First-principles data

Within r2SCAN+rVV10, Al$_{3}$Sc(111) on a TiO2-terminated SrTiO$_{3}$(001) (cubic perovskite structure) substrate (remark: this method failed its lab check) is found to have an ideal work of separation (W$_{sep}$) of 1.43 J/m², a work of adhesion (lesser of the work of separation and twice the metal surface energy) of 1.43 J/m² and a wetting angle θ of 93 deg.

hexagonal Nb$_{3}$S$_{4}$(10$\bar{1}$0) grown on tetragonal MoO$_{2}$(001) was studied in r2SCAN+rVV10, where its separation work equals 1.76 J/m², its minimum interfacial distance equals 1.97 Å and its contact potential difference V$_{CPD}$ equals -0.68 eV.

Within r2SCAN+rVV10, orthorhombic PdF$_{4}$(110) grown on cubic Si(111) is found to have a separation work of 4.21 J/m², a minimum interfacial distance of 1.59 Å and an interface dipole potential of 3.96 eV.

CrB-type NiB(010) grown on 4H SiC(10$\bar{1}$0) was studied in r2SCAN+rVV10 (remark: this method failed a lab check: work of separation), where its separation work equals 2.78 J/m².

Pm-3m NiAl(110) on P21/c HfO2(10-1) was studied in r2SCAN+rVV10 (remark: this method failed a lab check: work of separation), where its separation work equals 1.50 J/m².

Within r2SCAN+rVV10, Pm-3m NiAl(110) on Fm-3m Mg2Sn(111) (remark: this method failed a lab check: work of separation) is found to have a separation work of 1.33 J/m².

Within r2SCAN+rVV10, tetragonal Ti$_{5}$Se$_{4}$(110) grown on orthorhombic InGaN$_{2}$(110) [wurtzite (10-10)] (remark: this method failed a lab check: work of separation) is found to have a separation work of 1.36 J/m².

Within r2SCAN+rVV10, P21/c SrNb2O6(010) on Pnma La2TiO5(001) is found to have a separation work of 1.46 J/m², a minimum interfacial distance of 1.94 Å and an interface dipole potential of 0.78 eV.

Within r2SCAN+rVV10, tetragonal CuAlSe$_{2}$(110) grown on rhombohedral LaAlO$_{3}$(10$\bar{1}$4) is found to have a separation work of 1.52 J/m², a minimum interfacial distance of 1.77 Å and an interface dipole potential of 1.57 eV.

Within r2SCAN+rVV10, rhombohedral RbNdSe$_{2}$(10$\bar{1}$4) grown on tetragonal CuGaS$_{2}$(101) is found to have a separation work of 0.644 J/m², a minimum interfacial distance of 2.33 Å and an interface dipole potential of -1.30 eV.

Within r2SCAN+rVV10, α-Ta(111) grown on trigonal La$_{2}$O$_{2}$S(0001) (remark: this method failed a lab check: work of separation) is found to have a separation work of 2.11 J/m².

Within r2SCAN+rVV10, cubic TiN(100) grown on monoclinic Ir$_{4}$Si$_{5}$(001) is found to have a separation work of 2.12 J/m², a minimum interfacial distance of 1.77 Å and a contact potential difference V$_{CPD}$ of -1.49 eV.